film of La (111) [Fm-3m] on TiC (100) [Fm-3m] / r2SCAN+rVV10 / work of separation per unit area 2.44 J/m2 / minimum interfacial distance 2.56 Å / work function difference (La minus TiC) -1.27 eV
P-4m2 Si3Ge(112) [diamond structure (110)] on Pnma LaRhO3(100) / r2SCAN+rVV10 / work of separation per unit area 3.11 J/m2 / minimum interfacial distance 1.68 Å / potential step due to the interface dipole 0.922 eV
Cr (110) coating on Ti-terminated PbTiO3 (100) / r2SCAN+rVV10 (remark: this method failed a lab check: a work of adhesion's change between two substrates) / interface separation energy 1.91 J/m2 / work of adhesion (capped at twice the metal surface energy) 1.91 J/m2 / contact angle θ 113 deg
film of Cu (110) [Fm-3m] on Al2O3 (01-12) [R-3c] / r2SCAN+rVV10 (remark: this method failed a lab check: work of separation) / work of separation per unit area 1.28 J/m2
film of CaSc2O4 (001) [Pnma] on LaAlO3 (110) [Pm-3m] / r2SCAN+rVV10 / work of separation per unit area 1.75 J/m2 / minimum interfacial distance 1.85 Å / potential step due to the interface dipole -0.53 eV
Ag (001) coating on WC-terminated W2C (110) / r2SCAN+rVV10 / interface separation energy 2.32 J/m2 / work of adhesion (capped at twice the metal surface energy) 2.32 J/m2 / contact angle θ 38 deg / interface spacing 1.72 Å
film of Y3TaO7 (110) [C2221] on La2SiO5 (10-1) [P21/c] / r2SCAN+rVV10 / work of separation per unit area 1.39 J/m2 / minimum interfacial distance 2.26 Å / potential step due to the interface dipole 0.26 eV
film of SrZrO3 (100) [Pm-3m] on LiF (100) [Fm-3m] / r2SCAN+rVV10 / work of separation per unit area 1.05 J/m2 / minimum interfacial distance 2.00 Å / potential step due to the interface dipole 0.708 eV
film of Co2MnSi (110) [Fm-3m] on AgYTe2 (100) [P-421m] / r2SCAN+rVV10 (remark: this method failed a lab check: work of separation) / work of separation per unit area 1.69 J/m2
film of CoO (100) [Fm-3m] on FeSe2 (101) [Pnnm] / r2SCAN+rVV10 / work of separation per unit area 0.985 J/m2 / minimum interfacial distance 2.48 Å / potential step due to the interface dipole -0.820 eV
film of YSb (100) [Fm-3m] on YNiSb (100) [F-43m] / r2SCAN+rVV10 (remark: this method failed a lab check: work of separation) / work of separation per unit area 2.20 J/m2
film of Ga2O3 (01-12) [R-3c] on K2S3 (010) [Cmc21] / r2SCAN+rVV10 / work of separation per unit area 0.901 J/m2 / minimum interfacial distance 2.47 Å / potential step due to the interface dipole 2.59 eV